First-principles data

r2SCAN gives TaCrW2C3 [R3m] a volume of the unit cell (hexagonal axes) of 230.0 Å³ and a number of atoms in the cell of 21.

LDA gives MgZn2-type BaMg2 a volume of the unit cell of 370.8 Å³ and a number of formula units Z of 4.